DFT results

* SrY$_3$Si$_4$ (Cmcm): r2SCAN+rVV10 density 4.25 g/cm³, energy above competing phases 57 meV/atom, cohesive energy 5.06 eV/atom, states at Fermi level 0.49 per eV per atom